Calculated properties

KNaThF₆ (space group P3̄) by r2SCAN meta-GGA => B/G 2.31, longitudinal sound velocity v_L 3.78 km s⁻¹, shear sound velocity 1.98 km s⁻¹, average speed of sound 2.22 km s⁻¹, θ_Debye 268 K, minimum phonon thermal conductivity 0.71 W/m-K
Remeika phase Nd₃Co₄Sn₁₃ (space group Pm3̄n) by r2SCAN meta-GGA (remark: metallic, and in good metals electrons carry most of the heat) => B/G 1.82, longitudinal sound velocity v_L 4.27 km s⁻¹, shear sound velocity 2.40 km s⁻¹, average speed of sound 2.67 km s⁻¹, θ_Debye 284 K, minimum phonon thermal conductivity 0.64 W/m-K